Within r²SCAN, Ruddlesden-Popper Sr3Cr2O7 in I4/mmm is found to have a unit-cell volume of 291.1 Å³ and a number of formula units Z of 2.
Within r²SCAN, CuRbS<sub>2</sub>Zn in Cmme is found to have a unit-cell volume (Z = 4) of 464.0 Å³.
NaAlH<sub>4</sub> (sodium alanate) in I-4 was studied in r²SCAN, where its unit-cell volume equals 178.1 Å³, its number of atoms in the cell equals 12 and its volume per atom equals 14.84 Å³.
Pt<sub>4</sub>Rh in R-3m was studied in PBEsol, where its unit-cell volume (hexagonal axes, 15 atoms) equals 221.1 Å³.
Within r²SCAN, KNi<sub>2</sub>SeTe in P4/mmm is found to have a unit-cell volume of 220.3 Å³, a number of atoms in the cell of 10 and a volume per atom of 22.03 Å³.
Within r²SCAN, Ba<sub>2</sub>EuIrO<sub>6</sub> in C2/m is found to have a unit-cell volume of 301.0 Å³ and a number of formula units Z of 2.
Ta2Mo3S10 in Cm was studied in r²SCAN+D3(BJ), where its unit-cell volume (30 atoms) equals 550.0 Å³.
AsMgPd in Pnma was studied in r²SCAN, where its unit-cell volume (12 atoms) equals 206.4 Å³ and its volume per atom equals 17.20 Å³.